DFT results

hexagonal niobium aluminum carbide Nb<sub>3</sub>AlC<sub>2</sub> (space group P6<sub>3</sub>/mmc, hexagonal) | DFT (LDA) | volume per atom: 13 Å³ per atom